[r2SCAN+U] mullite-type Bi2Fe4O9: stabilisation energy of non-collinear magnetic order with respect to the lowest-energy collinear order = 5.7 meV per magnetic atom, non-collinear energy gain ΔE at fixed cell and atomic positions = 6.6 meV per magnetic atom, energy lowering from the most stable planar or collinear to a non-coplanar spin structure = 0.0 meV per magnetic atom, stabilisation energy of the lowest-energy order found (collinear or non-collinear) with respect to the candidate's own magnetic order = 5.7 meV per magnetic atom, resultant moment per magnetic site with spin orientations relaxed = 0.00 Bohr magnetons, μ₀M (noncollinearity allowed) = 0.00 T